{"formula": "monoclinic CsPdSi", "sg": "C2/m, no. 12", "xc": "DFT-r2SCAN", "total magnetic moment per formula unit [μB]": 0.16}
{"formula": "cubic TiCrCo2", "sg": "Fm-3m, no. 225", "xc": "DFT-PBE", "total magnetic moment per formula unit [μB]": 4.07}
{"formula": "cubic Al4SbAs3", "sg": "P-43m, no. 215", "xc": "r2SCAN+rVV10", "total magnetic moment per formula unit [μB]": 0.00}
{"formula": "tetragonal MgZrTi2N", "sg": "P4/mmm, no. 123", "xc": "DFT-r2SCAN", "total magnetic moment per formula unit [μB]": 0.00}
{"formula": "AgCrO2", "sg": "C2/m", "xc": "optB86b-vdW", "total magnetic moment per formula unit [μB]": 0.00}
{"formula": "cubic ScTiMn4", "sg": "F-43m, no. 216", "xc": "LDA (VWN)", "remark": "doubtful; another spin order may be lower", "total magnetic moment per formula unit [μB]": 3.31}
{"formula": "TiCrCo2Sb2", "sg": "R3m", "xc": "DFT-PBEsol", "remark": "another spin order may be lower", "total magnetic moment per formula unit [μB]": 2.00}
{"formula": "tetragonal BaLaCoO4", "sg": "I4mm, no. 107", "xc": "PBEsol+SOC", "remark": "other calculations of this phase find no net moment", "total magnetic moment per formula unit [μB]": 2.54}